With r2SCAN, we obtain for RbSrOs2O8 (C2/m) a cell volume per atom of 18.7 A^3/atom.